We ran LDA on YInSi2O7 (C2) and found that its unit cell volume is 266.9 Å³ and its number of formula units Z is 2.
We ran rev-vdW-DF2 on SnCuO2 (Cm) and found that its unit cell volume is 236.1 Å³, its number of atoms in the cell is 16 and its volume per atom is 14.75 Å³.
We ran r2SCAN on Y3PtSn3 (C2/m) and found that its cell volume is 705.0 Å³ and its number of formula units Z is 4.
We ran PET-MAD-S 1.6 (machine-learned potential) on PNbS5 (Pm) (remark: doubtful: it relaxed to a cell whose proportions differ from the given one's by over 8%) and found that its cell volume V (7 atoms) is 192.1 Å³ and its volume per atom is 27.45 Å³.
When ordered AgBSe0.5Te1.5 (C2) is calculated with PET-OMat-S (machine-learned potential), the volume of the conventional unit cell (16 atoms) is 372.3 Å³.
When SrGeF6 (Fm-3m) is calculated with r²SCAN+rVV10, the unit cell volume is 588.9 Å³ and the number of atoms in the cell is 32.
When MnReO4 (P-1) is calculated with r²SCAN+U, the unit-cell volume (12 atoms) is 137.0 Å³ and the volume per atom is 11.42 Å³.
We ran r²SCAN+rVV10 on La2Mg5Zn12 (R-3m) and found that its volume of the conventional unit cell (hexagonal axes, 57 atoms) is 1021 Å³ and its volume per atom is 17.91 Å³.
When D022 NbAl3 (I4/mmm) is calculated with WC, the unit cell volume (8 atoms) is 125.9 Å³.
We ran r²SCAN+rVV10 on ScZnPO (R-3m) and found that its volume of the conventional unit cell (hexagonal axes) is 348.2 Å³, its number of formula units Z is 6 and its volume per atom is 14.51 Å³.
We ran r2SCAN on CaLaZn2As2 (P-3m1) and found that its unit cell volume (6 atoms) is 134.8 Å³.
We ran PBE on Ni3Ta2S8 (Fmmm) and found that its unit cell volume is 1156 Å³, its number of atoms in the cell is 52 and its volume per atom is 22.23 Å³.
When AgAu2Sc2InO6 (C2/m) is calculated with r2SCAN, the unit cell volume (Z = 6) is 1015 Å³ and the volume per atom is 14.10 Å³.
We ran r²SCAN-L on HfTe4 (P4/mcc) and found that its conventional cell volume (Z = 2) is 322.7 Å³.
When rorisite (CaFCl) is calculated with LDA, the volume of the conventional unit cell (Z = 2) is 95.38 Å³.
We ran PBE on CsLaYbTe3 (Cmcm) and found that its unit cell volume (24 atoms) is 1081 Å³.
When EuCdGeSe4 (Ama2) is calculated with HSE06+D3, the unit cell volume is 730.5 Å³ and the number of formula units Z is 4.
We ran vdW-DF-cx on defect chalcopyrite HgAl2Se4 (I-4) and found that its volume of the conventional unit cell (14 atoms) is 355.6 Å³ and its volume per atom is 25.40 Å³.
When Na3SeF (Pm-3m) is calculated with LDA, the volume of the conventional unit cell (Z = 1) is 85.01 Å³ and the volume per atom is 17.00 Å³.
We ran rev-vdW-DF2 on TaPtSe4 (C2/m) and found that its cell volume is 274.7 Å³ and its number of formula units Z is 2.
When rutile ZnF2 (P42/mnm) is calculated with PBEsol, the cell volume V (6 atoms) is 69.72 Å³ and the volume per atom is 11.62 Å³.
We ran r²SCAN+rVV10 on InPb2Sb (I-42d) and found that its unit cell volume (Z = 4) is 614.2 Å³.
When Mo3WO6 (R3) is calculated with r2SCAN, the volume of the conventional unit cell (hexagonal axes) is 316.5 Å³ and the number of formula units Z is 3.
We ran r2SCAN on Ta2Mo3 (Fmmm) and found that its unit cell volume is 330.1 Å³, its number of atoms in the cell is 20 and its volume per atom is 16.51 Å³.